DFT results

| formula | method | remark | result |
|---|---|---|---|
| non-crystalline Zr–Si–O (27.7 at.% Zr, 5.7 at.% Si and 66.7 at.% O) | r²SCAN+rVV10 | a learned potential made the glass | mass per unit volume 5.00 g/cm3 |
| non-crystalline Hf–La–Sr–Al–O (12.2 at.% Hf, 9.5 at.% La, 9.5 at.% Sr, 8.3 at.% Al and 60.6 at.% O) | r²SCAN+rVV10 | a learned potential made the glass | density (d) 6.179 g/cm3; elastic modulus (E) 82.935 GPa; average number of nearest neighbors per cation 5.904; average bond distance 2.276 Å; formation energy relative to the pure elements -3.533 eV per atom |